Simulation summary

Task: estimate the DFT (r2SCAN) result for Er2 O2 S1 in P-3m1.
Answer: square root of the per-axis mean-square displacement (MSD) of Er at 0 K 0.029 Å, square root of the per-axis mean-square displacement (MSD) of O at 0 K 0.052 Å and square root of the per-axis mean-square displacement (MSD) of S at 0 K 0.047 Å